Calculations on PdBe (space group #221) (constrained to the PdCu lattice) with SCAN yield an electronic density of states near the Fermi level (within about 0.2 eV) of 0.458 states/eV per atom and a Fermi velocity averaged over the Fermi surface of 6.182 10⁵ m/s.

With rev-vdW-DF2, we obtain for a two-dimensional structure of Ti₂Te₂P (parallel-stacked bilayer, Te on top of P) an electronic density of states near the Fermi level (within about 0.2 eV) of 0.473 states/eV per atom.

With r²SCAN, we obtain for AuCuIn (space group #216) an electronic density of states near the Fermi level (within about 0.2 eV) of 0.378 states/eV per atom, a Fermi velocity averaged over the Fermi surface of 11.42 10⁵ m/s, a Drude ħω_p (rms average over x, y and z) of 8.408 eV and a mean ρ0 × λ over crystal directions of 8.418 10⁻¹⁶ Ω m².

With revPBE, we obtain for rock salt titanium nitride (space group #225) (-1.5% equibiaxial strain in (001)) an electronic density of states near the Fermi level (within about 0.2 eV) of 0.421 states/eV per atom, a Fermi velocity averaged over the Fermi surface of 7.055 10⁵ m/s, an elastic strain energy of 9.048 meV per atom and an average in-plane stress (σxx + σyy)/2 (tensile > 0) of -10.42 GPa.

Calculations on NiAgCuAl (space group #216) with r2SCAN+rVV10 yield an electronic density of states near the Fermi level (within about 0.2 eV) of 0.422 states/eV per atom and a Fermi velocity averaged over the Fermi surface of 8.185 10⁵ m/s.

Calculations on VFe₂In (space group #225) with GGA-PBEsol (remark: doubtful: the average over energy may be far from the value at the Fermi level itself, and can even change the other way) yield an electronic density of states near the Fermi level (within about 0.2 eV) of 0.464 states/eV per atom.

With GGA-PBE, we obtain for Ti₂CN (space group #160) an electronic density of states near the Fermi level (within about 0.2 eV) of 0.423 states/eV per atom and a Fermi velocity averaged over the Fermi surface of 3.918 10⁵ m/s.

With PBE+SOC, we obtain for CuY (space group Pm-3m) an electronic density of states near the Fermi level (within about 0.2 eV) of 0.581 states/eV per atom and a Fermi velocity averaged over the Fermi surface of 5.799 10⁵ m/s.

Calculations on B2 WMo (space group #221) with r²SCAN yield an electronic density of states near the Fermi level (within about 0.2 eV) of 0.485 states/eV per atom, a Drude ħω_p (rms average over x, y and z) of 7.340 eV and a mean ρ0 × λ over crystal directions of 7.544 10⁻¹⁶ Ω m².

With r²SCAN, we obtain for HfV3N4 (space group P4/mmm) (on the lattice of HfTi3N4) an electronic density of states near the Fermi level (within about 0.2 eV) of 0.673 states/eV per atom, a spin polarisation of the electronic states near the Fermi level of 63.34 % and a highest spin moment of any atom of 1.422 μB.

With TPSS, we obtain for CaPd₂As₂ (space group #139) (constrained to the SrPd₂As₂ lattice) an electronic density of states near the Fermi level (within about 0.2 eV) of 0.392 states/eV per atom.

Calculations on BAlNP (space group #25) with rSCAN yield an electronic density of states near the Fermi level (within about 0.2 eV) of 0.160 states/eV per atom and a Fermi velocity averaged over the Fermi surface of 8.516 10⁵ m/s.

Calculations on NiSn₂ (space group #164) with GGA-PBE yield an electronic density of states near the Fermi level (within about 0.2 eV) of 0.489 states/eV per atom and a Fermi velocity averaged over the Fermi surface of 8.384 10⁵ m/s.

Calculations on RuMo (space group P-6m2) with r²SCAN yield an electronic density of states near the Fermi level (within about 0.2 eV) of 0.842 states/eV per atom and a Fermi velocity averaged over the Fermi surface of 5.280 10⁵ m/s.

With r²SCAN, we obtain for HfNb₂N₃ (space group #164) an electronic density of states near the Fermi level (within about 0.2 eV) of 0.415 states/eV per atom.

Calculations on Ge₂Sn (space group #44) with DFT-LDA (remark: doubtful) yield an electronic density of states near the Fermi level (within about 0.2 eV) of 0.024 states/eV per atom.

Calculations on VP (vanadium phosphide) (space group #194) with GGA-PBE yield an electronic density of states near the Fermi level (within about 0.2 eV) of 1.013 states/eV per atom.

Calculations on BaCd (space group Pm-3m) with r²SCAN yield an electronic density of states near the Fermi level (within about 0.2 eV) of 0.734 states/eV per atom, a Fermi velocity averaged over the Fermi surface of 6.214 10⁵ m/s, a Drude ħω_p (rms average over x, y and z) of 4.596 eV and a mean ρ0 × λ over crystal directions of 15.81 10⁻¹⁶ Ω m².

Calculations on PbSiBi2 (space group R3m) with vdW-DF-C09 yield an electronic density of states near the Fermi level (within about 0.2 eV) of 0.497 states/eV per atom and a Fermi velocity averaged over the Fermi surface of 7.696 10⁵ m/s.

Calculations on the LiAg₂ (001) surface (space group #10) (slab thickness = 6.7 Å) with PBE+D3 (remark: doubtful) yield an electronic density of states near the Fermi level (within about 0.2 eV) of 0.320 states/eV per atom.

Calculations on rock salt niobium carbide (at a pressure of 7.5 GPa) with r²SCAN yield an electronic density of states near the Fermi level (within about 0.2 eV) of 0.344 states/eV per atom, a Fermi velocity averaged over the Fermi surface of 8.592 10⁵ m/s, a Drude ħω_p (rms average over x, y and z) of 7.797 eV and a mean ρ0 × λ over crystal directions of 7.047 10⁻¹⁶ Ω m².

With optB88-vdW, we obtain for the fcc palladium (110) surface (slab thickness = 4.1 Å) an electronic density of states near the Fermi level (within about 0.2 eV) of 2.681 states/eV per atom.

With r²SCAN, we obtain for SrRu2P2 (space group I4/mmm) an electronic density of states near the Fermi level (within about 0.2 eV) of 0.308 states/eV per atom.

With GGA-PBE, we obtain for hcp cadmium (+0.75% equibiaxial strain in (101̄0)) (remark: doubtful) an electronic density of states near the Fermi level (within about 0.2 eV) of 0.271 states/eV per atom and an elastic strain energy of 1.024 meV per atom.

Calculations on hcp zirconium with GGA-PBE yield an electronic density of states near the Fermi level (within about 0.2 eV) of 1.045 states/eV per atom and a Fermi velocity averaged over the Fermi surface of 3.287 10⁵ m/s.

With GGA-PBEsol, we obtain for HfMoWC₂ (space group #160) an electronic density of states near the Fermi level (within about 0.2 eV) of 0.670 states/eV per atom, a Drude ħω_p (rms average over x, y and z) of 4.826 eV, a Drude ħω_p (ab-plane component) of 4.737 eV, a Drude plasma energy ħω_p along the c axis of 4.999 eV, a mean ρ0 × λ over crystal directions of 9.052 10⁻¹⁶ Ω m² and a (ρλ)_ab of 9.140 10⁻¹⁶ Ω m².

With DFT-LDA, we obtain for MnFe₃B₄ (space group #6) (-1% equibiaxial strain in (001)) an electronic density of states near the Fermi level (within about 0.2 eV) of 0.655 states/eV per atom, a spin polarisation of the electronic states near the Fermi level of -66.83 % and a highest spin moment of any atom of 1.543 μB.

Calculations on antifluorite Mg2Sn (space group Fm-3m) with DFT-LDA yield an electronic density of states near the Fermi level (within about 0.2 eV) of 0.072 states/eV per atom.

With DFT-LDA, we obtain for TlGaBi2 (space group P4/mmm) (at 1.5 GPa) (remark: doubtful) an electronic density of states near the Fermi level (within about 0.2 eV) of 0.457 states/eV per atom.

With GGA-PBE, we obtain for PtZn (space group #123) (constrained to the NiZn lattice) an electronic density of states near the Fermi level (within about 0.2 eV) of 0.185 states/eV per atom, a Fermi velocity averaged over the Fermi surface of 12.57 10⁵ m/s, a Drude ħω_p (rms average over x, y and z) of 8.205 eV, a Drude ħω_p (ab-plane component) of 7.263 eV, a Drude plasma energy ħω_p along the c axis of 9.820 eV and a mean ρ0 × λ over crystal directions of 9.569 10⁻¹⁶ Ω m².

Calculations on InCu (space group #129) with GGA-PBE yield an electronic density of states near the Fermi level (within about 0.2 eV) of 0.380 states/eV per atom and a Fermi velocity averaged over the Fermi surface of 11.12 10⁵ m/s.

Calculations on TiW₂ (space group #139) with GGA-PBE yield an electronic density of states near the Fermi level (within about 0.2 eV) of 0.958 states/eV per atom, a Fermi velocity averaged over the Fermi surface of 4.292 10⁵ m/s, a Drude ħω_p (rms average over x, y and z) of 6.139 eV, a Drude ħω_p (ab-plane component) of 6.842 eV, a Drude plasma energy ħω_p along the c axis of 4.410 eV and a mean ρ0 × λ over crystal directions of 6.890 10⁻¹⁶ Ω m².